DFT results

Ag$_{3}$NbS$_{2}$Se$_{2}$ in Cmm2 by vdW-DF3-opt1 → cell volume 433.2 Å³, number of atoms in the cell 16
Ba2CdP2 in Cmc21 by PET-MAD-S 1.6 (machine-learned potential) → unit cell volume 613.2 Å³, number of atoms in the cell 20
Ni$_{2}$AgCu$_{5}$ in Pmm2 by EAM (force field) → unit cell volume 100.3 Å³, number of formula units Z 1, volume per atom 12.53 Å³
scheelite-type BaMoO$_{4}$ by PBEsol+U → cell volume 391.0 Å³, number of atoms in the cell 24
Sc$_{2}$VAlN in P4/mmm by DFT-PBEsol → volume of the conventional unit cell (5 atoms) 75.21 Å³
bromellite (BeO) by DFT-PBEsol → cell volume V 27.48 Å³, number of formula units Z 2
Zn$_{2}$Sn$_{2}$Sb$_{3}$P in C2 by PET-OMAD-S (machine-learned potential) → cell volume (16 atoms) 455.2 Å³
MgTaNbO6 in P42nm by PET-OMat-S (machine-learned potential) → volume of the unit cell 213.0 Å³, number of formula units Z 2, volume per atom 11.83 Å³
ZrNb(PO$_{4}$)$_{3}$ in R3c by hybrid DFT (HSE06) → cell volume V (hexagonal axes) 1508 Å³, number of atoms in the cell 102, volume per atom 14.78 Å³
BaTeO2(SO4) in P21 by DFT (r2SCAN) → unit-cell volume 317.5 Å³, number of formula units Z 2
CdZn$_{5}$O$_{6}$ in Cm by revPBE → conventional cell volume 317.0 Å³, number of atoms in the cell 24
α-Ti in P6$_{3}$/mmc by GFN1-xTB (tight binding) → unit cell volume 36.52 Å³, number of atoms in the cell 2
tetragonal BaTiO$_{3}$ in P4mm by DFT-PBE → volume of the conventional unit cell (Z = 1) 66.61 Å³
Mg2NiIrO6 in R3 by r2SCAN+U → unit cell volume (hexagonal axes) 311.4 Å³, number of formula units Z 3
BGaAlP$_{3}$ in P3m1 by DFT-PBEsol → unit cell volume 103.8 Å³, number of formula units Z 1, volume per atom 17.29 Å³
Ca$_{2}$AgAuPb$_{4}$ in P-4m2 by PET-OMat-S (machine-learned potential) → cell volume V (8 atoms) 217.5 Å³
Ta$_{6}$Co$_{16}$Si$_{7}$ G phase by DFT (r2SCAN) → volume of the unit cell 1376 Å³, number of atoms in the cell 116
InNiSn in F-43m by hybrid DFT (HSE06) → volume of the unit cell 233.7 Å³, number of formula units Z 4, volume per atom 19.47 Å³
wurtzite MgTe by DFT (LDA) → cell volume V (Z = 2) 130.1 Å³
Th$_{3}$VN$_{6}$ in Cmc2$_{1}$ by DFT (r2SCAN) → unit cell volume (Z = 4) 626.4 Å³, volume per atom 15.66 Å³
antiperovskite La$_{3}$InO by r2SCAN+SOC → conventional cell volume (Z = 1) 131.5 Å³
GdNi$_{2}$B$_{2}$C in I4/mmm by DFT-PBE → unit cell volume (Z = 2) 132.5 Å³
InGaAl4P6 in P3m1 by PET-OMat-S+D3(BJ) (machine-learned potential) → cell volume V (Z = 1) 252.6 Å³
Rb2PbCl6 in Fm-3m by DFT-PBEsol → conventional cell volume (Z = 4) 1059 Å³, volume per atom 29.43 Å³
HfAuZn$_{2}$ in Cmcm by DFT (r2SCAN) → unit cell volume 266.9 Å³, number of formula units Z 4, volume per atom 16.68 Å³
NdPrNi12As7 in P-6 by DFT-PBE → unit cell volume 298.2 Å³, number of atoms in the cell 21
WTlO$_{4}$ in Cmmm by DFT-PBEsol → cell volume (12 atoms) 164.5 Å³
InAl$_{4}$PAs$_{4}$ in Imm2 by MACE-MPA-0 (machine-learned potential) → cell volume V 477.6 Å³, number of atoms in the cell 20
FeSi-type OsSi in P213 by DFT-PBE → volume of the unit cell 110.4 Å³, number of formula units Z 4, volume per atom 13.81 Å³
CsNO$_{3}$-II by revPBE+D3 → unit cell volume (Z = 9) 867.1 Å³
BaMgBiH in P4/nmm by SOGGA → cell volume V (Z = 2) 198.9 Å³
RaBa$_{2}$WO$_{6}$ in I4/m by hybrid DFT (HSE06) → unit cell volume 345.6 Å³, number of atoms in the cell 20